With r²SCAN+U, we obtain for CrUO6 in P4_2/m, No. 84 a volume of the conventional unit cell (16 atoms) of 275.5 Å³.
With r²SCAN+rVV10, we obtain for CaSn3Se4 in Pm-3m, No. 221 a volume of the conventional unit cell (8 atoms) of 213.8 Å³.
With r2SCAN, we obtain for Y2O2(CO3) in Cmcm, No. 63 a volume of the conventional unit cell of 387.8 Å³ and a number of formula units Z of 4.
With r2SCAN, we obtain for NbMoO4 in Pbcn, No. 60 a volume of the conventional unit cell (24 atoms) of 270.5 Å³.